Computed values

formula	space group	case	theory	equilibrium volume at 300 K (SCPH, MLIP) [A^3/atom]
CaAgCl₃	Cmcm	temperature: 300	PET-OMAD, anharmonic (SCPH), at 300 K (on a structure that the potential relaxed and DFT didn't)	23.75